Simulation summary

## orthorhombic K2Li2SnTe4 (Fmm2)
r²SCAN+D3(BJ)-ATM results
mean high-frequency relative permittivity: 5.713
orientationally averaged refractive index in the long-wavelength limit: 2.390